PET-OMat-S (machine-learned potential) gives Li6 P1 Sb1 Te8 (Amm2, No. 38) a unit cell volume of 900.7 Å³ and a number of atoms in the cell of 32.
r2SCAN+rVV10 gives Nb2IrCo5 (Amm2) a unit cell volume (Z = 2) of 195.4 Å³.